1. VNi₂Ga in Fm3̄m: LDA bulk modulus 226 GPa